Simulation summary

r2SCAN with HSE06 band edges run on TiBaO3 in C2221, #20, V_Ba center, Wyckoff 8c, x = 0.01, y = 0.33, z = 0.1 finished: number of unpaired electrons (q = +3) = 1, number of unpaired electrons (q = +2) = 0.00, number of unpaired electrons (q = -2) = 0.00
r2SCAN with HSE06 band edges run on Al2SiO5 in Pnnm, #58, F_O center, on the 4g position, fractional coordinates 0.08, 0.14, 0 (remark: further charges may be stable) finished: number of unpaired electrons (q = +1) = 0.00, number of unpaired electrons (q = 0) = 1
r2SCAN with HSE06 band edges run on scheelite-type LaAsO4, Si_As center finished: number of unpaired electrons (q = +2) = 1, number of unpaired electrons (q = +1) = 0.00, number of unpaired electrons (q = 0) = 1, number of unpaired electrons (q = -1) = 0.00
r2SCAN with HSE06 band edges run on benitoite-type BaSi4O9, N_O center, Wyckoff site 6k, x = 0.4, y = 0.26, z = 0.25 finished: number of unpaired electrons (q = +1) = 0.00, number of unpaired electrons (q = 0) = 1, number of unpaired electrons (q = -1) = 0.00
r2SCAN with HSE06 band edges run on ZnLa2BaO5 in I4/mcm, #140, Al_Zn center (remark: further charges may be stable) finished: number of unpaired electrons (q = +1) = 0.00, number of unpaired electrons (q = 0) = 1
r2SCAN with HSE06 band edges run on CsNO2 in P3121, #152, H_i center finished: number of unpaired electrons (q = +1) = 0.00, number of unpaired electrons (q = 0) = 1, number of unpaired electrons (q = -1) = 0.00
r2SCAN with HSE06 band edges run on Li3BO3 in P21/c, #14, Li_i center finished: number of unpaired electrons (q = +1) = 0.00, number of unpaired electrons (q = 0) = 1
r2SCAN with HSE06 band edges run on α-Ga4GeO8 in C2/m, #12, Sb_Ge center (remark: further charges may be stable) finished: number of unpaired electrons (q = +1) = 0.00, number of unpaired electrons (q = 0) = 1
r2SCAN with HSE06 band edges run on BiCuW2O8 in P-1, interstitial H finished: number of unpaired electrons (q = +1) = 0.00, number of unpaired electrons (q = 0) = 1, number of unpaired electrons (q = -1) = 0.00
r2SCAN+rVV10 with HSE06 band edges run on wurtzite CdSe in P63mc, #186, Ni_Cd center finished: number of unpaired electrons (q = +1) = 3, number of unpaired electrons (q = 0) = 2
r2SCAN+rVV10 with HSE06 band edges run on Mg3TeSe2 in Cc, V on Mg's site, site 4a at 0.03 0.41 0.02 finished: number of unpaired electrons (q = +1) = 2, number of unpaired electrons (q = 0) = 3, number of unpaired electrons (q = -1) = 4
r2SCAN with HSE06 band edges run on cubic SnO2 in Pa-3, #205, Ga_Sn center finished: number of unpaired electrons (q = +2) = 1, number of unpaired electrons (q = +1) = 0.00, number of unpaired electrons (q = 0) = 1, number of unpaired electrons (q = -1) = 0.00